DFT (LDA) run on CaRuPb₂O₆ (R3̄) finished: net spin moment = 0.09 μB per atom